When CdPb5Se3Te3 [P3m1] is calculated with PET-OMAD-S (machine-learned potential), the unit cell volume is 441.0 Å³ and the number of atoms in the cell is 12. When CAl4Br6O [R3m] is calculated with DFT (LDA), the cell volume V (hexagonal axes) is 964.3 Å³ and the number of atoms in the cell is 36.